At the r2SCAN+U level, SrV13O18 in P1 shows an electron effective mass m* of 15.00 m_0.
At the r2SCAN+rVV10 level, RbNdSnBr6 in P312 shows an electron effective mass m* of 3.90 m_0.
According to r2SCAN+rVV10, (Br3)(AsF6) in P-1 has an electron effective mass m* of 6.20 m_0.
At the r2SCAN+rVV10 level, AgZrBr6 in C2/m shows an electron effective mass m* of 2.60 m_0.
According to DFT (r2SCAN), LaYO3 in R-3 (biaxial ε∥ = -1.5%, (11-20) plane) has an electron effective mass m* of 0.66 m_0.
According to rev-vdW-DF2, an ultrathin sheet of N2SI2 in P2_1/c (N = 2 layers) has an electron effective mass m* of 1.33 m_0.
According to TASK, Sc2VAsO8 in I-4 (-1% uniaxial strain along [001]) (remark: doubtful: the differences between the cells may be largely numerical noise or rounding) has an electron effective mass m* of 3.39 m_0.
According to r2SCAN+rVV10, C11H11N5O5 in P-1 has an electron effective mass m* of 5.10 m_0.
According to rVV10, BiScSb2S6 in R3m has an electron effective mass m* of 0.25 m_0.
According to TM, SiC3O8 in C2 (remark: doubtful) has an electron effective mass m* of 1.74 m_0.
At the DFT (r2SCAN) level, CaY2F8 in P4/mmm shows an electron effective mass m* of 2.40 m_0.
At the r2SCAN+D3(BJ) level, SeS in P1 (biaxial ε∥ = +1%, (001) plane) (remark: doubtful: it relaxed to a cell whose proportions differ from the given one's by over 8%) shows an electron effective mass m* of 0.89 m_0.
At the DFT (r2SCAN) level, LiSrB9O15 in R3c shows an electron effective mass m* of 0.63 m_0.
According to DFT (r2SCAN), Er2ZnS4 in Pnma has an electron effective mass m* of 0.65 m_0.
According to r2SCAN+D3(BJ), TiSHI in R3m has an electron effective mass m* of 1.28 m_0.
At the DFT-PBEsol level, YTiTaO6 in P42nm shows an electron effective mass m* of 1.91 m_0.
At the r2SCAN+U level, In2VF6 in P2_1/c shows an electron effective mass m* of 1.80 m_0.
According to r2SCAN+rVV10, RbAsSe3 in P2_1 has an electron effective mass m* of 0.51 m_0.
According to r2SCAN+rVV10, RbLi3Te2 in C2/m has an electron effective mass m* of 1.60 m_0.
According to LDA+U, MgCdZnO3 in P3m1 has an electron effective mass m* of 0.18 m_0.
According to DFT (r2SCAN), Cs2AcLaTeS3 in Pm (remark: doubtful) has an electron effective mass m* of 0.57 m_0.
At the DFT (r2SCAN) level, Tb4Si3S12 in P2_1/c shows an electron effective mass m* of 2.80 m_0.
According to DFT-PBEsol, CaZnCdSeO6 in R3 has an electron effective mass m* of 0.30 m_0.
At the r2SCAN+U+rVV10 level, Na2MnCl4 in Cmmm shows an electron effective mass m* of 2.40 m_0.
According to r2SCAN+U, AcFePuO6 in P312 has an electron effective mass m* of 13.00 m_0.
At the r2SCAN+rVV10 level, RbMnPuS3 in Cmcm shows an electron effective mass m* of 1.20 m_0.
According to MS0, Cs2ScCl5 in P4/mmm (remark: doubtful) has an electron effective mass m* of 2.79 m_0.
According to r2SCAN+rVV10, Li2BiSbTe4 in P2/m has an electron effective mass m* of 0.25 m_0.
At the rSCAN level, ZrSi3Ge4 in R3m (remark: doubtful: the gap is so narrow that the bands may be inverted) shows an electron effective mass m* of 0.45 m_0.
At the DFT (r2SCAN) level, zinc-blende GaN in F-43m shows an electron effective mass m* of 0.18 m_0. In experiments on it, the electron mass is 0.15 m_e (zincblende, band edge).
At the DFT-PBEsol level, Mg5ZnGe3O12 in P1 shows an electron effective mass m* of 0.38 m_0.
According to r2SCAN+rVV10, RbKIn2I4 in P2/m has an electron effective mass m* of 0.46 m_0.